Computed values

Task: estimate the r2SCAN meta-GGA result for Sc4MgRh2Zn [R-3m].
Answer: ħω_p 3.83 eV, rms Fermi velocity ⟨v_F²⟩^(1/2) 4.07 ×10⁵ m/s, ρλ 14.2 ×10⁻¹⁶ Ω m², ωp,min 3.61 eV, ωp,max 3.94 eV and ρλ along the most favorable axis 13.4 ×10⁻¹⁶ Ω m²

Q: What does HSE06 hybrid DFT give for Zn vacancy in Zn3BeTe4 [P-43m] (remark: further charges may be stable)?
A: The trap level Et − Ev (1-/2-) is 0.57 eV and the trap depth Ec − Et (1-/2-) is 2.21 eV.

Q: What does r2SCAN meta-GGA give for Tl2Mg(SeO4)2·6H2O [P2_1/c, monoclinic]?
A: The u_rms(H) along a at 298 K is 0.195 Å, the root mean square displacement (RMSD) of H along the crystallographic b axis at 298 K is 0.197 Å, the rms displacement of H along c at 298 K is 0.189 Å, the u_rms(Se) along a at 298 K is 0.149 Å, the root mean square displacement (RMSD) of Se along the crystallographic b axis at 298 K is 0.142 Å and the rms displacement of Se along c at 298 K is 0.131 Å.

Task: estimate the r2SCAN meta-GGA result for SrTiO3 [P2_1/m, monoclinic] (at 300 K).
Answer: median free path ℓ of the phonons that carry heat 20 nm, thermal-conductivity-weighted median phonon group velocity 3.1 km/s and thermal-conductivity-weighted median phonon lifetime 6.6 ps

Task: estimate the r2SCAN meta-GGA result for BaSn(SO4)2 [P-3, trigonal].
Answer: stiffness matrix element C15 -6.1 GPa

Q: What does r2SCAN meta-GGA give for EuTa2O6 [P4/mmm]?
A: The magnitude of CQ(Ta) is 106 MHz and the highest Ta NQR frequency is 22.7 MHz.

Task: estimate the r2SCAN meta-GGA result for Fe2CoAlC [P4/mmm, tetragonal] (at 6 GPa).
Answer: DOS near EF (about ±0.2 eV) 0.550 states/eV per atom, spin polarisation near the Fermi level -40.49 % and maximum local spin moment 2.043 μ_B

Task: estimate the r2SCAN meta-GGA result for Hf5Sn3 [P63/mcm].
Answer: ħω_p 2.60 eV, rms Fermi velocity ⟨v_F²⟩^(1/2) 3.63 ×10⁵ m/s, ρλ 27.6 ×10⁻¹⁶ Ω m², ωp,min 2.19 eV, ωp,max 3.28 eV and ρλ along the most favorable axis 18.6 ×10⁻¹⁶ Ω m²